DFT results

Task: estimate the HSE06 hybrid DFT result for MgSe [Pm-3n].
Answer: calculated band gap Eg 3.37 eV
Measurements on MgSe (zincblende, F-43m) find a band gap of 4.0 eV.

Task: estimate the HSE06 hybrid DFT result for UIBr₃ [C2/m].
Answer: calculated band gap Eg 2.55 eV

Task: estimate the GGA-PBEsol result for GeSi₁₂C [R3m] (biaxially strained by +0.5% in the (0001) plane).
Answer: calculated band gap Eg 0.00 eV

Task: estimate the HSE06 hybrid DFT result for Mg₃BN₃ [P4/mmm].
Answer: calculated band gap Eg 1.26 eV

Q: What does rSCAN give for In₃AlSb₃As [Cm]?
A: The calculated band gap Eg is 0.41 eV.

Task: estimate the DD-r²SCANH result for Ba₂GaNbO₆ [Fm-3m].
Answer: calculated band gap Eg 5.55 eV

Q: What does HSE12s give for Hf₆InGaN [F-43m]?
A: The calculated band gap Eg is 0.00 eV.

Q: What does r²SCAN+rVV10 give for C18H11BF5NO [P-1]?
A: The calculated band gap Eg is 2.14 eV.

Q: What does HSE06 hybrid DFT give for the (1 0 0) face of TaPt₅ [Cmmm] (film 9.8 angstroms in thickness)?
A: The calculated band gap Eg is 0.00 eV.

Task: estimate the HSE06 hybrid DFT result for NaCrTiS₄ [Cm] (under 2.5 GPa pressure).
Answer: calculated band gap Eg 1.05 eV

Q: What does HSE06+D3 give for GeH₂ClI [Pna2₁] (under 8 GPa pressure)?
A: The calculated band gap Eg is 4.11 eV.

Task: estimate the rev-vdW-DF2 result for La₂CuAgPt₄Zn₄ [P2/m].
Answer: calculated band gap Eg 0.00 eV

Q: What does HSE06 hybrid DFT give for C₁₃H₉Cu₂N₃O₄ [Pc]?
A: The calculated band gap Eg is 2.87 eV.

Q: What does HSE06 hybrid DFT give for Na3CePa2Te6 [C2/m]?
A: The calculated band gap Eg is 0.00 eV.

Task: estimate the HSE06 hybrid DFT result for TlCdMnCl₅ [C2/c].
Answer: calculated band gap Eg 4.60 eV

Task: estimate the HSE06 hybrid DFT result for Co2(CO3)Cl2 [P21/m].
Answer: calculated band gap Eg 3.35 eV

Q: What does HSE06 hybrid DFT give for NaRa₄CuO₄(CO₃)₂ [I-42m]?
A: The calculated band gap Eg is 2.70 eV.

Task: estimate the r2SCAN meta-GGA result for Hf₅N₄ [I4/m].
Answer: calculated band gap Eg 0.00 eV

Task: estimate the HSE12s result for SiS2 [P63/mmc].
Answer: calculated band gap Eg 0.38 eV

Q: What does HSE06 hybrid DFT give for Cs₄BeAsP [R3m]?
A: The calculated band gap Eg is 1.56 eV.

Task: estimate the HSE06+D3 result for ZrPtS₄ [P2/m] (ε = +1% along [001], all other strain components zero).
Answer: calculated band gap Eg 1.49 eV

Q: What does HSE06 hybrid DFT give for Ag₅(BF₄)₂F₄ [P-1]?
A: The calculated band gap Eg is 2.20 eV.

Q: What does evGW0@r²SCAN give for Ag₂SrCdCl₆ [R3]?
A: The calculated band gap Eg is 4.71 eV.

Task: estimate the r²SCAN+D4 result for the (1 0 0) face of InAl₂P₂As [I-4m2] (film 6.0 angstroms in thickness).
Answer: calculated band gap Eg 0.72 eV